Calculated properties

| crystal | symmetry | method | result |
|---|---|---|---|
| VMg3K4F12 | Im-3m, cubic | r²SCAN+U | magnetisation 0.13 T |
| La2GaSi | Amm2 | r²SCAN | magnetisation 0.11 T; spin polarisation at Fermi level 52 % |
| InFe3Sr4O12 | Im-3m, cubic | r²SCAN+U | magnetisation 0.54 T; spin polarisation at Fermi level 71 % |
| BiAgEu | P6_3/mmc, hexagonal | r²SCAN+rVV10 | magnetisation 0.98 T; spin polarisation at Fermi level 96 % |
| Y3Ge2 | P4/mbm | r²SCAN | magnetisation 0.062 T; spin polarisation at Fermi level -2 % |
| Li3Cu4F12 | Im-3 | r²SCAN | magnetisation 0.29 T; spin polarisation at Fermi level -100 % |
| Zn4Ni2Ti5 | Pbam, orthorhombic | r²SCAN | magnetisation 0.13 T; spin polarisation at Fermi level -8 % |
| RuI2Cl2 | Cmmm, orthorhombic | r²SCAN+rVV10 | magnetisation 0.063 T; spin polarisation at Fermi level -74 % |
| MnCrNbTa | F-43m, cubic | r²SCAN | magnetisation 0.14 T; spin polarisation at Fermi level -57 % |
| CuRh2Ni9 | P4/mmm, tetragonal | r²SCAN | magnetisation 0.76 T; spin polarisation at Fermi level -67 % |
| Al8Fe4Sc | I4/mmm, tetragonal | r²SCAN | magnetisation 0.42 T; spin polarisation at Fermi level -44 % |
| Sc2Mn3Ir | C2/m | r²SCAN | magnetisation 0.28 T; spin polarisation at Fermi level 0.0 % |
| Sc2MnRb2Te6 | C2/m, monoclinic | r²SCAN+rVV10 | magnetisation 0.093 T; spin polarisation at Fermi level 75 % |
| AlMo6V5 | Cmmm, orthorhombic | r²SCAN | magnetisation 0.14 T; spin polarisation at Fermi level -8 % |
| PaGaKBr6 | P-31c, trigonal | r²SCAN+rVV10 | magnetisation 0.035 T |
| Ti2(PO4)3 | R-3c | r²SCAN | magnetisation 0.050 T; spin polarisation at Fermi level -92 % |